At the PET-OMat-S (machine-learned potential) level, Zr4CN3 [I4/mmm] shows a min. optical phonon freq. at Γ (imag. as negative) of 157.8 cm⁻¹.